First-principles data

When MoSiP3O11 (space group R-3c) is calculated with r²SCAN+U and HSE06, the highest infrared-active longitudinal optical mode frequency is 1308 cm-1.
When Sc4AlN5 (space group P3m1) is calculated with r2SCAN meta-GGA, the magnetic moment per atom is 0.0 Bohr magnetons per atom.
When 1T-Gd2CCl2 (space group P-3m1) is calculated with r²SCAN+rVV10 and HSE06, the highest infrared-active longitudinal optical mode frequency is 540 cm-1.
We ran rVV10 on FeSi2 (space group P4/mmm) (uniaxially strained by -1% along [001]) and found that its lowest zone-center optical phonon frequency (negative if imaginary) is 225.8 cm-1.